Task: estimate the PBEsol, harmonic, at constant volume result for tetragonal ordered ZrTiSb0.5As0.5 [#107].
Answer: PBEsol harmonic phonon heat capacity CV at 298 K 69.3 J/(mol K)